crystal, space group, functional, remark, magnetic moment [μB/formula unit]
chalcopyrite MgSiAs2, -, r²SCAN+rVV10, -, 0.00
tetragonal VNi3Pt4, I4/mmm, DFT-r2SCAN, -, 2.11
tetragonal TiAl2, P4/mmm, DFT-r2SCAN, -, 0.07
CdTi3N2, P63/mmc, DFT-r2SCAN, -, 0.00
monoclinic RbPd2As2, C2/m, r²SCAN+rVV10, -, 0.00
CeMoO4Cl, Pc, r²SCANh, in its own antiferromagnetic order, 0.00
NiTi(PO4)2, C2/m, DFT-r2SCAN, -, 0.00
tetragonal RbHfAsS, P4/nmm, DFT-r2SCAN, -, 0.00